Calculated properties

## LiAsF$_{6}$·3H$_{2}$O (P6$_{3}$mc, hexagonal)
r²SCAN+rVV10 results
upper bound on the polarization switching barrier: 408 meV/atom
upper bound on the theoretical polarization switching field: 195 MV/cm
energy difference ΔE (non-polar reference minus polar structure): 408 meV/atom

## GaAlO$_{3}$ (Pna2$_{1}$, orthorhombic)
r2SCAN results
upper bound on the polarization switching barrier: 145 meV/atom
potential-well depth of the polar phase (upper limit): 137 meV/atom
upper bound on the theoretical polarization switching field: 157 MV/cm
energy difference ΔE (non-polar reference minus polar structure): 145 meV/atom

## Zr$_{3}$WN$_{6}$ (Cmc2$_{1}$, orthorhombic)
r2SCAN results
upper bound on the polarization switching barrier: 545 meV/atom
potential-well depth of the polar phase (upper limit): 167 meV/atom
upper bound on the theoretical polarization switching field: 288 MV/cm
energy difference ΔE (non-polar reference minus polar structure): 167 meV/atom

## ordered Sc$_{0.125}$Ga$_{0.875}$N (Cm, monoclinic)
r2SCAN results
upper bound on the polarization switching barrier: 315 meV/atom
upper bound on the theoretical polarization switching field: 131 MV/cm
energy difference ΔE (non-polar reference minus polar structure): 315 meV/atom

## K$_{2}$Zn$_{2}$Si$_{8}$O$_{19}$ (C2, monoclinic)
r2SCAN results
upper bound on the polarization switching barrier: 589 meV/atom
upper bound on the theoretical polarization switching field: 168 MV/cm
energy difference ΔE (non-polar reference minus polar structure): 589 meV/atom

## YBO2Se (Cmc21)
r2SCAN results
upper bound on the polarization switching barrier: 290 meV/atom
potential-well depth of the polar phase (upper limit): 290 meV/atom
upper bound on the theoretical polarization switching field: 122 MV/cm
energy difference ΔE (non-polar reference minus polar structure): 290 meV/atom

## K$_{6}$MnS$_{4}$ (P6$_{3}$mc, hexagonal)
r²SCAN+rVV10 results
upper bound on the polarization switching barrier: 71.1 meV/atom
potential-well depth of the polar phase (upper limit): 71.1 meV/atom
energy difference ΔE (non-polar reference minus polar structure): 71.1 meV/atom